Simulation summary

| Formula | Theory | Remark | Conduction band step from Ba₀.₅Pb₀.₅TiO₃ to CaHf₀.₅Ti₀.₅O₃ [eV] |
|---|---|---|---|
| junction between Ba₀.₅Pb₀.₅TiO₃ and CaHf₀.₅Ti₀.₅O₃ (substrate: CaHf₀.₅Ti₀.₅O₃(001)) | a dielectric-dependent hybrid + SOC | this method failed a lab check: barrier for electrons | 1.190 |